Computed values

DFT-r2SCAN run on GdCu2O4 (C2/c) finished: rms displacement along one axis at 0 K (Gd) = 0.030 Å, rms displacement along one axis at 0 K (Cu) = 0.037 Å, rms displacement along one axis at 0 K (O) = 0.054 Å
DFT-HSE06 run on CaF2 (Fm-3m), La_{Ca}-Va_{F} associate finished: net spin moment (charge +1) = 1 μB, net spin moment (charge 0) = 0 μB, net spin moment (charge -1) = 1 μB, net spin moment (charge -2) = 2 μB
DFT-r2SCAN run on YRuAl (Pnma) (remark: metallic, and in good metals electrons carry most of the heat) finished: bulk over shear modulus = 3.10, longitudinal sound speed = 5.10 km/s, transverse sound speed = 2.42 km/s, mean sound speed = 2.72 km/s, Debye temperature = 304 K, minimum lattice thermal conductivity = 0.78 W/(m K)
DFT-r2SCAN run on CaRh3Ge7 (R-3c) finished: interband ε2 (0.5 eV) = 39, interband ε2 (0.75 eV) = 24, interband ε2 (1 eV) = 35, interband ε2 (1.25 eV) = 26, interband ε2 (1.5 eV) = 26, interband ε2 (2 eV) = 23
r²SCANh run on Pb4SnS5 (I4/mmm) finished: formation energy = -0.60 eV/atom
DFT-r2SCAN run on Y4AuAl3 (P4/mmm) finished: resistivity times mean free path along worst axis = 34.7 ×10⁻¹⁶ Ω m²
DFT-r2SCAN run on (100) Co2(CN2)N surface (P-4m2) finished: surface energy = 0.92 J/m2
DFT-r2SCAN run on NiCm6Si2S14 (P3) finished: mean Bader basin volume (Ni) = 11.0 Å³, mean Bader basin volume (Cm) = 19.1 Å³, mean Bader basin volume (Si) = 5.3 Å³, mean Bader basin volume (S) = 25.7 Å³